First-principles data

Crystal & Space group & Theory & Result \\
\hline
ZrSi7C8 & Pm & PET-OMAD-S+D3(BJ) (machine-learned potential) & unit cell volume 173.4 Å³; number of formula units Z 1 \\
Ba1 Cd5 & P6/mmm, No. 191 & DFT-LDA & unit cell volume (6 atoms) 143.9 Å³ \\